Computed values

Within r²SCAN+U, Ba$_2$NiTeO$_6$ (space group P$\bar{3}$m1) is found to have a site magnetic moment (max.) of 1.74 Bohr magnetons, a spontaneous magnetization of 0.00 T and an energy by which FM order is favored over the best competing order of -12 meV per magnetic atom.